First-principles data

## (001)-oriented L10 MnPd surface (P4/mmm, tetragonal), top layer a half-occupied layer of Mn, then Pd
r²SCAN results
scalar surface stress ½ Tr f (positive if tensile): 0.4 N/m

## (10-11)-oriented sodium diselenide surface (P63/mmc, hexagonal), top layer a half-occupied layer of Na, then Na and Se
r²SCAN+rVV10 results
scalar surface stress ½ Tr f (positive if tensile): 0.1 N/m

## (101)-oriented CaZn2Ge2 surface (I4/mmm, tetragonal), top layer a half-occupied layer of Ca, then Zn
r²SCAN results
scalar surface stress ½ Tr f (positive if tensile): 0.9 N/m

## (100)-oriented Pd5S2 surface (C2/c, monoclinic), top layer a half-occupied layer of Pd, then Pd and S
r²SCAN results
scalar surface stress ½ Tr f (positive if tensile): 0.1 N/m

## (001)-oriented Ca3Zn surface (Cmcm, orthorhombic), top layer Ca, then CaZn
r²SCAN results
scalar surface stress ½ Tr f (positive if tensile): 0.5 N/m

## (102)-oriented silver sulfide surface (Cmcm, orthorhombic), top layer Ag2S, then Ag2S
r²SCAN results
scalar surface stress ½ Tr f (positive if tensile): 0.2 N/m

## Ca2(Se2O5)(SeO3) (P-1, triclinic), (010)-oriented surface, top layer O, then O, Se and Se
r²SCAN results
scalar surface stress ½ Tr f (positive if tensile): -0.1 N/m

## (011)-oriented Y2NbRu2 surface (Immm, orthorhombic), top layer Y, then Ru
r²SCAN results
scalar surface stress ½ Tr f (positive if tensile): 1.9 N/m